{"compound": "Zr8Al", "space_group": "I4/mmm", "method": "r²SCAN, harmonic", "lowest Γ-point optical phonon frequency (r2SCAN, negative if imaginary) [1/cm]": 83, "frequency of the top phonon branch at Γ at the r2SCAN level, ignoring LO-TO splitting [1/cm]": 260, "min. cell-doubling phonon freq. (r2SCAN, imaginary as negative) [1/cm]": 61, "most negative vibrational frequency with the r2SCAN meta-GGA (0 if all frequencies are real) [1/cm]": 0, "highest phonon frequency calculated with r2SCAN [1/cm]": 268, "avg. phonon freq. (DFT, r2SCAN) [1/cm]": 138}
{"compound": "tetragonal Hg5Ga2Se8", "space_group": "P-4, No. 81", "method": "HSE06", "calculated smallest valence-to-conduction band separation at the same k-point [eV]": 1.01, "calculated energy gap including spin-orbit interaction [eV]": 0.89, "crystallographic density Dx [g/cc]": 7.03, "formation energy with respect to competing phases [meV per atom]": 22, "measured": "Hg5Ga2Se8 (cubic): density = 7.3806 g/cm³ (X-ray density)"}
{"compound": "cubic EuCu3Mn4O12", "space_group": "Im-3, No. 204", "method": "r²SCAN+U", "ħω_p [eV]": 1.92, "Fermi velocity vF (rms) [×10⁵ m/s]": 1.84, "interconnect figure of merit ρλ [×10⁻¹⁶ Ω m²]": 40.6, "transport spin polarisation [%]": 99}
{"compound": "P42/mnm MgSb2O6(001) on C2/c BiVO4(11-1)", "method": "r²SCAN+rVV10 with HSE06 band edges", "VBO (MgSb2O6 − BiVO4) [eV]": -0.742, "CBO (MgSb2O6 − BiVO4) [eV]": -0.609}
{"compound": "rhombohedral LaCe3Ac4N8", "space_group": "R-3m, No. 166", "method": "r²SCAN", "N 2p PDOS at EF (states/eV/N atom)": 0.033}
{"compound": "monoclinic Na2PdRh2Se6", "space_group": "C2/m, No. 12", "method": "r²SCAN", "effective hole mass along a direction 14° from the a axis [m0]": 0.68, "mh* (∥ b) [m0]": 2.0, "valence-band hole effective mass at an angle of 14° to the reciprocal axis c* [m0]": 3.5}
{"compound": "tetragonal SrRhGe3", "space_group": "I4mm, No. 107", "system": "evaluated at temperature T = 300 K", "method": "r²SCAN", "remark": "metallic, and in good metals electrons carry most of the heat; the lattice part leaves out scattering by electrons, so may be too high", "electron thermal conductivity ke at room temperature (WF law) [W/(m·K)]": 26, "phonon thermal conductivity (κph) [W/(m·K)]": 3.5, "monoisotopic lattice thermal conductivity [W/(m·K)]": 3.6, "lattice thermal conductivity at a crystallite size of 100 nm [W/(m·K)]": 2.8, "phonon thermal diffusivity Dph [mm²/s]": 1.8, "heat capacity at constant volume (Cv) [MJ/(m³ K)]": 1.97, "mode-heat-capacity-weighted average anharmonic linewidth as a percentage of frequency": 1.5}
{"compound": "C8H6CdClN3O3S", "space_group": "P21", "method": "r²SCAN and r²SCAN+rVV10", "remark": "signs depend on the cell's orientation", "electro-optic coefficient r32 [pm/V]": 0.02, "electro-optic coefficient r22 [pm/V]": 0.01}